Simulation summary

CHGNet 0.3.0 (machine-learned potential) predicts that DyAl₂ intermetallic [Fd-3m] has a conventional cell volume of 486.7 Å³ and a number of formula units Z of 8. r2SCAN predicts that the strontium tin oxide Sr₂SnO₄ [Pbam] has a cell volume V (Z = 2) of 207.5 Å³. r2SCAN predicts that Ag₉ZnIn₂ intermetallic [P4/mmm] has a unit-cell volume of 212.9 Å³, a number of atoms in the cell of 12 and a volume per atom of 17.74 Å³. rVV10 predicts that C4H8N10O8 [P-1] has a unit cell volume of 289.6 Å³ and a number of atoms in the cell of 30.